First-principles data

We ran r2SCAN on In6P4AsSb (space group P3m1) and found that its volume of the conventional unit cell (12 atoms) is 332.2 Å³ and its volume per atom is 27.68 Å³.
When AuMnTiP (space group Pmm2) is calculated with r2SCAN+rVV10, the volume of the conventional unit cell (80 atoms) is 1276 Å³.
When zinc aluminate spinel is calculated with r2SCAN, the volume of the conventional unit cell (56 atoms) is 527.5 Å³ and the volume per atom is 9.420 Å³.
We ran PET-OMat-S (machine-learned potential) on AgCoFeCr (space group F-43m) and found that its volume of the conventional unit cell (16 atoms) is 223.8 Å³ and its volume per atom is 13.99 Å³.
We ran LAK on Al2Be11Si11P24 (space group C2) and found that its volume of the conventional unit cell is 1655 Å³, its number of formula units Z is 2 and its volume per atom is 17.24 Å³.
We ran r2SCAN on Ru34SiO2 (space group P-3m1) and found that its volume of the conventional unit cell (Z = 1) is 497.6 Å³.
We ran GFN1-xTB (tight binding) on Al2GaInP4 (space group P-4m2) and found that its volume of the conventional unit cell is 181.8 Å³, its number of formula units Z is 1 and its volume per atom is 22.73 Å³.
We ran MACE-MPA-0 (machine-learned potential) on Ni4CoFe (space group Pm) and found that its volume of the conventional unit cell is 66.63 Å³, its number of formula units Z is 1 and its volume per atom is 11.11 Å³.
When TlBa2ReO6 (space group P21/c) is calculated with r2SCAN, the volume of the conventional unit cell is 663.2 Å³, the number of formula units Z is 4 and the volume per atom is 16.58 Å³.
We ran PBEsol on ordered Al0.75Ga0.25As (space group P-43m) and found that its volume of the conventional unit cell (8 atoms) is 183.0 Å³.
We ran r2SCAN on GeSn3 (space group Cmme) and found that its volume of the conventional unit cell is 542.3 Å³ and its number of formula units Z is 4.
We ran r2SCAN on Cu2FeHf (space group P1) and found that its volume of the conventional unit cell is 826.8 Å³ and its number of atoms in the cell is 60.
We ran r2SCAN+rVV10 on MoNbC (space group Fdd2) and found that its volume of the conventional unit cell is 626.9 Å³ and its number of formula units Z is 16.
We ran vdW-DF-cx on stannite-type copper cadmium tin selenide and found that its volume of the conventional unit cell (Z = 2) is 395.1 Å³.
When WNb2SiGe (space group Pmc2_1) is calculated with MACE-MPA-0 (machine-learned potential), the volume of the conventional unit cell is 155.7 Å³ and the number of atoms in the cell is 10.
When SbGa3Se4Te2 (space group Cm) is calculated with LDA, the volume of the conventional unit cell is 550.6 Å³ and the number of formula units Z is 2.